Calculated properties

Sr8RhAu2In (P2/m) / r²SCAN / worst-axis resistivity scaling figure of merit ρ_0 × λ 45.7 ×10⁻¹⁶ Ω m²
Pd3PtCu (P21/m) / r²SCAN / worst-axis resistivity scaling figure of merit ρ_0 × λ 16.6 ×10⁻¹⁶ Ω m² / current spin polarization 28 %